With HSE06, we obtain for a Mg_In center in CuPt-ordered In2AsP in R3m (on the 3a site, fractional coordinates 0, 0, 0.5) an ε(0/−1) − Ev of 0.02 eV and an Ec − ε(0/−1) of 0.81 eV.

With HSE06, we obtain for Mg on Ho's site in TbHo3S6 in P21/m (site 2e at 0.16 0.25 0.58) (remark: 4f levels left out) an ε(+1/−1) − Ev of 0.31 eV and an Ec − ε(+1/−1) of 1.58 eV.

With HSE06, we obtain for a Ni_W center in orthorhombic WMoS4 in Cmm2 an ε(+1/0) − Ev of 0.05 eV, an Ec − ε(+1/0) of 1.48 eV, an ε(0/−1) − Ev of 0.57 eV, an Ec − ε(0/−1) of 0.96 eV and an ε(−1/−2) − Ev of 1.09 eV.

Calculations on interstitial Sn in Sn2O(CN2) in Pccn with HSE06 yield an ε(+2/0) − Ev of 0.62 eV, an Ec − ε(+2/0) of 1.38 eV, an ε(0/−2) − Ev of 1.69 eV and an Ec − ε(0/−2) of 0.31 eV.

With r2SCAN+rVV10 with HSE06 band edges, we obtain for S vacancy in Mg4Te3S in Pmn21 (remark: further charges may be stable) an ε(+2/0) − Ev of 1.28 eV, an Ec − ε(+2/0) of 2.06 eV, an ε(0/−1) − Ev of 3.05 eV and an Ec − ε(0/−1) of 0.28 eV.

With PBE0, we obtain for a H_i-Va_O pair in m-ZrO2 (remark: the atom fills the vacancy) an ε(+3/+1) − Ev of 2.79 eV, an ε(+1/0) − Ev of 5.27 eV and an ε(0/−1) − Ev of 5.42 eV.

With DD-RSH-CAM, we obtain for a N_Te center in monoclinic Rb2TbScTe4 in P2/m (2m site at (0.24, 0, 0.7)) (remark: further charges may be stable; 4f levels left out) an ε(+1/−1) − Ev of 0.08 eV and an Ec − ε(+1/−1) of 2.03 eV.

Calculations on a N_O center in hexagonal BaGeSi3O9 in P-6c2 (6k site at (0.41, 0.26, 0.25)) with r2SCAN with HSE06 band edges yield an ε(0/−1) − Ev of 2.37 eV and an Ec − ε(0/−1) of 3.63 eV.